Computed values

r2SCAN meta-GGA run on MgAl2Te4 (space group I-4, No. 82) finished: NLO coefficient d_powder = 23.7 pm/V, max. d_SHG (all polarizations parallel) = 32.4 pm/V, Miller's delta = 0.155 pm/V
r2SCAN meta-GGA run on Mg2CdZnSe4 (space group I-42m, No. 121) finished: NLO coefficient d_powder = 9.02 pm/V, max. d_SHG (all polarizations parallel) = 12.3 pm/V, Miller's delta = 0.121 pm/V
r2SCAN meta-GGA run on SrGeO4H2 (space group I-42d) finished: NLO coefficient d_powder = 0.49 pm/V, max. d_SHG (all polarizations parallel) = 0.67 pm/V, Miller's delta = 0.068 pm/V